## Ba2AlSbTe5 (space group Pnma)
r2SCAN+rVV10 results
closest Al–Te contact distance: 2.57 angstrom
closest Sb–Te contact distance: 2.80 angstrom
closest Ba–Te contact distance: 3.59 angstrom

## TlAc2InO6 (thallium actinium indium oxide) (space group No. 14)
r2SCAN results
closest In–O contact distance: 2.17 angstrom
closest Tl–O contact distance: 2.27 angstrom
closest Ac–O contact distance: 2.48 angstrom

## Ba4La2Cu7O15 (space group Cmmm)
r2SCAN results
closest Cu–O contact distance: 1.81 angstrom
closest La–O contact distance: 2.50 angstrom
closest Ba–O contact distance: 2.77 angstrom

## intermetallic Ti6RuSn2 (space group No. 189)
r2SCAN results
closest Ti–Ru contact distance: 2.51 angstrom
closest Ti–Sn contact distance: 2.86 angstrom

## intermetallic VRuRh6 (space group No. 123)
r2SCAN results
dNN(Rh–Rh): 2.66 angstrom
closest V–Rh contact distance: 2.67 angstrom
closest Ru–Rh contact distance: 2.68 angstrom

## ISbTe (space group No. 12)
r2SCAN+rVV10 results
closest Sb–Te contact distance: 2.84 angstrom
closest Sb–I contact distance: 3.21 angstrom

## TlCuAsBr6 (space group C2)
r2SCAN+rVV10 results
closest Cu–Br contact distance: 2.38 angstrom
closest As–Br contact distance: 2.43 angstrom
closest Tl–Br contact distance: 3.23 angstrom

## Dy2Sn2O7 (dysprosium tin oxide) (space group No. 227)
r2SCAN results
closest Sn–O contact distance: 2.05 angstrom
closest Dy–O contact distance: 2.25 angstrom

## intermetallic LaYGaSn (space group No. 38)
r2SCAN results
closest Ga–Sn contact distance: 2.78 angstrom
closest La–Ga contact distance: 3.20 angstrom
closest Y–Sn contact distance: 3.21 angstrom

## intermetallic Ba5SrAu3 (space group No. 10)
r2SCAN results
closest Sr–Au contact distance: 3.17 angstrom
closest Ba–Au contact distance: 3.27 angstrom

## LiGdPt4 (space group F-43m)
r2SCAN results
dNN(Pt–Pt): 2.65 angstrom
closest Gd–Pt contact distance: 3.12 angstrom
closest Li–Pt contact distance: 3.12 angstrom

## Tl3Tm2BiTe6 (thallium thulium bismuth telluride) (space group No. 12)
r2SCAN+rVV10 results
closest Tm–Te contact distance: 3.05 angstrom
closest Bi–Te contact distance: 3.13 angstrom
closest Tl–Te contact distance: 3.37 angstrom

## ClI3Rb4 (space group No. 65)
r2SCAN+rVV10 results
closest Rb–Cl contact distance: 3.41 angstrom
closest Rb–I contact distance: 3.57 angstrom

## BaCoMnO5Y (space group No. 99)
r2SCAN+U results
closest Mn–O contact distance: 1.98 angstrom
closest Co–O contact distance: 1.99 angstrom
closest Y–O contact distance: 2.36 angstrom
closest Ba–O contact distance: 2.76 angstrom

## intermetallic TaCu5Au4 (space group No. 123)
r2SCAN results
closest Cu–Au contact distance: 2.65 angstrom
closest Ta–Cu contact distance: 2.68 angstrom

## BiCsO8S2 (space group No. 148)
r2SCAN results
closest S–O contact distance: 1.45 angstrom
closest Bi–O contact distance: 2.36 angstrom
closest Cs–O contact distance: 3.16 angstrom